Simulation summary

Within learned potential, on a structure that it relaxed and DFT didn't, the (001) face of Zr₄Ge₃Si₄P (space group #38) (slab: large) is found to have an adsorption energy of H by a learned potential, on a structure that it relaxed and DFT didn't of -0.47 eV, an adsorption energy of S by a learned potential, on a structure that it relaxed and DFT didn't of -1.38 eV and an adsorption energy of H less that of S by a learned potential, on a structure that it relaxed and DFT didn't of 0.91 eV.